DFT results

- Ru5MnTi6 in Immm: DFT (r2SCAN) permittivity at 633 nm (ε1) 29, permittivity at 633 nm (ε2) 37